Calculations on a pair of Bi_Se and Se_Bi antisite defects in nevskite (BiSe) (charge: 0) with r2SCAN+rVV10 yield an energy required to interchange two atoms on nearby lattice sites of 0.15 eV.
Calculations on Ni13Ga3Ge6 (P3121, #152) with r2SCAN yield a partial DOS of Ni 3d states at E_F per eV and Ni atom of 0.49, a partial DOS of Ga 4s states at E_F per eV and Ga atom of 0.032, a partial DOS of Ga 4p states at E_F per eV and Ga atom of 0.19, a partial DOS of Ge 4s states at E_F per eV and Ge atom of 0.043 and a partial DOS of Ge 4p states at E_F per eV and Ge atom of 0.23.
Calculations on Ti4TaGe3 (I4/mcm, #140) with r2SCAN yield a shear modulus of 74.7 GPa, a Young's modulus of 192 GPa, a lateral contraction ratio ν of 0.29, a mass density of 7.60 g cm⁻³, a hydrostatic bulk modulus of 150 GPa and a universal elastic anisotropy index of 1.0.
With PET-OMAD-S (machine-learned potential), we obtain for Ti3AlCN (P-3m1, #164) a ΔE_f of -1.18 eV atom⁻¹.
Calculations on a magnesium dopant on a hafnium site (Mg_Hf) in HfSe3 (P21/m, #11) (site fraction 1/8) with optB88-vdW (remark: doubtful: it includes the strain energy of another functional's geometry) yield an energy of substitution of 3.20 eV.
With r2SCAN, we obtain for Sr2PtAg3 (Cm, #8) an imaginary part of the dielectric constant due to interband transitions at 3 eV of 8.3 and an imaginary part of the dielectric constant due to interband transitions at 5 eV of 3.4.
Calculations on CaAg4Ga2 (P42/mnm, #136) with r2SCAN yield a partial DOS of Ca 3d states at E_F per eV and Ca atom of 0.40, a partial DOS of Ag 4d states at E_F per eV and Ag atom of 0.063, a partial DOS of Ga 4s states at E_F per eV and Ga atom of 0.054 and a partial DOS of Ga 4p states at E_F per eV and Ga atom of 0.68.
With r2SCAN+U shifted to the HSE06 gap, we obtain for NiTa2O6 (Pbcn, #60) a long-wavelength refractive index of 2.15, an optical permittivity ε_opt of 4.62, a RI at 589 nm of 2.20, a birefringence Δn at long wavelengths of 0.064, a birefringence Δn at 589 nm of 0.068 and an Abbe coefficient of 32.
With r2SCAN+rVV10 with dielectric-dependent hybrid r2SCAN band edges, we obtain for the I-42d zinc tin arsenide (110)/F-43m aluminum arsenide (110) heterojunction (remark: not checked against measurements) a valence band step from AlAs to ZnSnAs2 of 0.78 eV and a conduction band step from AlAs to ZnSnAs2 of -0.84 eV.
With r2SCAN, we obtain for Zr3AsN (Cmcm) a hyperbolic window width of 0.00 eV and an average interband ε₂ between 800 and 2500 nm of 37.
Calculations on Li6Zn5Mo11N22 (P3m1, #156) with r2SCAN+rVV10 yield a lowest of the three principal plasma energies of 0.00 eV, an ω_p,mid/ω_p,max (principal values) of 1, a solar absorptivity of a planar surface of 66 %, a visible light transmittance of a film 10 nm thick of 49 %, a negative of the ratio of the real to the imaginary part of the permittivity at 633 nm of 0.00 and an optical reflectivity at a wavelength of 633 nm of 31 %.
With r2SCAN+rVV10 with HSE06 band edges, we obtain for Fm-3m BaO(100) on I4mm BaSrTi2O6(110) [perovskite (100)] a valence band step from BaSrTi2O6 to BaO of 0.13 eV and a conduction band step from BaSrTi2O6 to BaO of 0.05 eV.
With PBEsol, we obtain for CaPb4Te5 (I4/m, #87) a calculated E_gap of 1.08 eV.
With PET-OMat-S (machine-learned potential), we obtain for Al2PBi (I-42d, #122) (ε_[001] = -1.5%, uniaxial) a mean atomic volume of 26.1 Å³/atom.
With PBEsol+DMFT at 600 K with a fixed double counting, we obtain for ScNb3Fe8 (P3m1, #156) (double counting: fixed, bands: pbesol, kelvin: 600) a magnetic-ion contribution to the states at the poorer edge of the DMFT gap (0 if there is no gap or a wide band sets it) of 0.00 %.
With r2SCAN, we obtain for U4ReOsAl6 (P-3m1) (+4.5% uniaxial strain along [0001], other dimensions held) (remark: doubtful) a strain energy of 25.10 meV per atom and a uniaxial normal stress (compression negative) of 9.132 GPa.
Calculations on BaAg2SnSe4 (Ama2, #40) with r2SCAN+rVV10 yield a shear modulus of 16.5 GPa, a Young's modulus of 43.4 GPa, a lateral contraction ratio ν of 0.32, a mass density of 5.72 g cm⁻³, a hydrostatic bulk modulus of 38.5 GPa and a universal elastic anisotropy index of 0.25. In experiments on BaAg2SnSe4 (orthorhombic, I222), the density is 5.941 g/cm³ (X-ray density).
With PBEsol, we obtain for ZrNbMn4 (F-43m) a bulk modulus of 221 GPa.
Calculations on TlCuTe (P-6m2, #187) with r2SCAN+rVV10 yield a mean energy of the filled tellurium 5s states measured from the Fermi level of -11.66 eV, a 5p orbital population per Te atom (occupied states) of 4.5 and a mean energy of the filled tellurium 5p states measured from the Fermi level of -3.08 eV.
Calculations on Ca2MgRu2 (Immm, #71) with r2SCAN yield a free-carrier plasma energy without interband screening of 4.81 eV, a lowest unscreened intraband plasma energy over electric-field directions of 2.38 eV, a lowest-energy plasmon of 9.62 eV, a total solar absorptance of an opaque surface of 46 %, a VLT (10 nm film) of 20 % and a hyperbolic window width of 0.42 eV.
With HSE06, we obtain for PdRhNi2AsP (P4mm, #99) a density of states within about 0.4 eV of the Fermi energy of 0.320 states/eV per atom and a mixing energy relative to Rh2Ni2AsP and Pd2Ni2AsP in the P4mm structure of 7.183 meV per atom.
With r2SCAN+rVV10, we obtain for KCa2Br5 (Immm, #71) an electron effective mass for density of states calculations of 0.39 m₀, a conduction-band effective DOS at 300 K of 6.1e+18 cm⁻³, an energy separation between the two lowest conduction bands of 0.26 eV, an effective mass (holes) of 6.1 m₀, a density-of-states mass m_d* for holes of 8.2 m₀ and a valence band effective density of states N_v at 300 K of 5.9e+20 cm⁻³.
Calculations on SrZnSbF (P4/nmm, #129) (T = 300 K) with r2SCAN (remark: These force constants put the top of the spectrum at 290 cm⁻¹, where frozen waves give 316, so the fit is doubtful) yield a κ_L along a in a single 100 nm grain of 2.4 W/mK, a single-grain lattice thermal conductivity κ_l (b axis, 100 nm grain) of 2.4 W/mK and a single-grain lattice thermal conductivity κ_l (c axis, 100 nm grain) of 0.92 W/mK.
Calculations on niobium pentoxide (111) with an iridium(111) overlayer with r2SCAN+rVV10 with HSE06 band edges yield an n-type Schottky barrier of 0.87 eV.